Simulation summary

| compound | symmetry | theory | remark | bulk modulus divided by modulus of rigidity | longitudinal sound velocity v_L [km s⁻¹] | shear wave velocity [km s⁻¹] | mean sound velocity v_m [km s⁻¹] | Debye temp. [K] | κ_ph,min [W/m-K] |
|---|---|---|---|---|---|---|---|---|---|
| Ca3 Mg1 S4 | P4/mmm | r2SCAN meta-GGA | - | 1.43 | 6.91 | 4.15 | 4.60 | 489 | 1.1 |
| Ga4 Ir2 Sc1 Y1 | Amm2 | r2SCAN meta-GGA | metallic, and in good metals electrons carry most of the heat | 3.09 | 4.25 | 2.02 | 2.27 | 261 | 0.69 |
| B1 Ir2 Zn1 | P6₃/mmc | r2SCAN meta-GGA | metallic, and in good metals electrons carry most of the heat | 2.66 | 4.98 | 2.49 | 2.80 | 361 | 1.0 |
| Ba2 H1 O3 Sc1 | I4mm | r2SCAN meta-GGA | - | 1.86 | 5.16 | 2.89 | 3.21 | 374 | 0.93 |
| Mg5Au4Sn | P4/mmm | r2SCAN meta-GGA | metallic, and in good metals electrons carry most of the heat | 3.67 | 3.38 | 1.51 | 1.70 | 191 | 0.50 |
| Mo2 O7 Sr3 | Immm | r2SCAN+U | - | 1.97 | 6.74 | 3.71 | 4.14 | 514 | 1.4 |
| Ba1 La3 O12 Ti4 | P1 | r2SCAN+U | - | 2.15 | 6.60 | 3.54 | 3.95 | 504 | 1.4 |
| La2 Ni1 P2 | P6₃/mmc | r2SCAN meta-GGA | metallic, and in good metals electrons carry most of the heat | 2.01 | 5.21 | 2.85 | 3.18 | 335 | 0.76 |
| Ir5 Zr1 | Cmmm | r2SCAN meta-GGA | metallic, and in good metals electrons carry most of the heat | 1.76 | 5.31 | 3.02 | 3.36 | 404 | 1.0 |
| tristrontium diantimonide | P-3m1 | r2SCAN+rVV10 | - | 2.03 | 3.47 | 1.89 | 2.11 | 187 | 0.36 |
| Al3 Ga4 La2 | Cmce | r2SCAN meta-GGA | metallic, and in good metals electrons carry most of the heat | 1.47 | 4.97 | 2.97 | 3.28 | 356 | 0.80 |
| Ni2 Pd1 Sc4 | R-3m | r2SCAN meta-GGA | metallic, and in good metals electrons carry most of the heat | 2.56 | 5.18 | 2.62 | 2.94 | 334 | 0.84 |